DFT results

formula  symmetry  method  result
rhombohedral Ga1 Sb1 Sn1 Te4  R3m, #160  rVV10  cell volume (hexagonal axes) 671.0 Å³; number of atoms in the cell 21
rhombohedral C1 Si1  R3m, #160  GFN1-xTB (tight binding)  cell volume (hexagonal axes) 194.9 Å³; number of atoms in the cell 12; volume per atom 16.24 Å³
trigonal C2 Cr1 Ga2 Mn3  P3m1, #156  DFT (r2SCAN)  cell volume 91.52 Å³; number of atoms in the cell 8; volume per atom 11.44 Å³
Hg7InS6Cl5  P-1  rev-vdW-DF2  cell volume (38 atoms) 979.3 Å³